With r2SCAN+rVV10, we obtain for a nickel disilicide (111) (Fm-3m)/yttrium monosilicide (010) (Cmcm) stack an ideal work of separation (W_sep) of 2.11 J m⁻², a minimum distance across the interface d_min of 2.71 Å and a Φ(film) − Φ(substrate) of 2.17 eV.
Calculations on GaTaO4 (Pnc2) with r2SCAN meta-GGA yield an electric field gradient (EFG) Vzz at gallium nuclei of 1.93 ×10²¹ V/m², a gallium electric field gradient (EFG) asymmetry parameter of 0.39, a size of the Ga NMR quadrupolar coupling CQ of 8.00 MHz, a highest pure quadrupole resonance frequency of gallium of 4.10 MHz, an electric field gradient (EFG) Vzz at tantalum nuclei of 27.6 ×10²¹ V/m² and a tantalum electric field gradient (EFG) asymmetry parameter of 0.42.